Computed values

[mBEEF] SnMgPbTe3 in Imm2: volume of the conventional unit cell (12 atoms) = 370.3 Å³
[HSE06 hybrid DFT] Al6N5As in R3: volume of the conventional unit cell (hexagonal axes) = 429.8 Å³, number of formula units Z = 3
[SevenNet-l3i5 (machine-learned potential)] Zr3HfS8 in Cmmm (remark: doubtful: it relaxed to a cell whose proportions differ from the given one's by over 8%): volume of the conventional unit cell = 490.0 Å³, number of formula units Z = 2, volume per atom = 20.42 Å³
[r2SCAN meta-GGA] Co3TaSc2 in Cmmm: volume of the conventional unit cell (12 atoms) = 181.6 Å³
[revPBE+D3] Au2Sc in I4/mmm: volume of the conventional unit cell = 105.8 Å³, number of formula units Z = 2, volume per atom = 17.63 Å³
[r2SCAN meta-GGA] Cu2Pt3Co in Cmmm: volume of the conventional unit cell = 324.0 Å³, number of formula units Z = 4
[PET-OMAD-S+D3(BJ) (machine-learned potential)] Na3AsSe4 in I-43m: volume of the conventional unit cell (Z = 2) = 356.2 Å³
[r2SCAN+rVV10] europium(II) sulfate (EuSO4) in I-4: volume of the conventional unit cell = 148.0 Å³, number of atoms in the cell = 12
[r2SCAN meta-GGA] Sr2HfTiO6 in Fm-3m: volume of the conventional unit cell = 515.9 Å³, number of atoms in the cell = 40
[DFT (PBEsol)] Sr3BaO4 in Amm2 (remark: doubtful: two programs disagree under PBEsol): volume of the conventional unit cell = 372.2 Å³, number of formula units Z = 2
[DFT (PBE)] C15 PbAu2: volume of the conventional unit cell (24 atoms) = 532.9 Å³
[SevenNet-l3i5 (machine-learned potential)] SiO2 in P6322: volume of the conventional unit cell (12 atoms) = 195.3 Å³
[SevenNet-l3i5 (machine-learned potential)] lead hafnate (PbHfO3) in I4/mcm: volume of the conventional unit cell = 283.3 Å³, number of atoms in the cell = 20, volume per atom = 14.16 Å³
[DFT (PBEsol)] Sc3SeP2 in Immm: volume of the conventional unit cell = 223.0 Å³, number of atoms in the cell = 12
[DFT (PBEsol)] Cr2VB4 in Immm: volume of the conventional unit cell (Z = 2) = 111.0 Å³, volume per atom = 7.932 Å³
[r2SCAN meta-GGA] Au2Rh7 in P-31m: volume of the conventional unit cell (Z = 1) = 133.4 Å³, volume per atom = 14.83 Å³